Computed values

Within r2SCAN, CoSn-type RhPb is found to have a unit cell volume (6 atoms) of 125.8 Å³ and a volume per atom of 20.96 Å³.

Within PBE+D4, AlB3N4 (Imm2) is found to have a unit cell volume of 163.0 Å³ and a number of formula units Z of 2.

Within r²SCAN+U, Ca5Mn4O9 (Cm) is found to have a unit cell volume of 448.2 Å³ and a number of formula units Z of 2.

SnIBr (Pnma) was studied in r²SCAN+rVV10, where its unit cell volume (12 atoms) equals 410.0 Å³.

Tl2Cu2SiS4 (Ibam) was studied in r²SCAN+rVV10, where its unit cell volume equals 744.1 Å³ and its number of atoms in the cell equals 36.

Dy4SnSiS2 (I-4m2) was studied in SevenNet-0 (machine-learned potential), where its unit cell volume equals 388.5 Å³ and its number of atoms in the cell equals 16.

Rb2Sn2O3 (R-3m) was studied in r2SCAN, where its unit cell volume (hexagonal axes) equals 489.3 Å³, its number of atoms in the cell equals 21 and its volume per atom equals 23.30 Å³.

Within rVV10, Zr4S5Se3 (Cm) is found to have a unit cell volume of 581.2 Å³, a number of formula units Z of 2 and a volume per atom of 24.22 Å³.